First-principles data

Formula & Space group & Functional & Lowest ω_opt(Γ) (< 0 if imaginary) [1/cm] \\
\hline
ZrRu4Zn2Ge & P4/mmm & PET-OMat-S (machine-learned potential) & 88.48 \\